Simulation summary

compound	method	unit cell volume [Å³]	number of atoms in the cell	volume per atom [Å³]
CaF2-type nickel disilicide	r2SCAN	156.1	12	13.01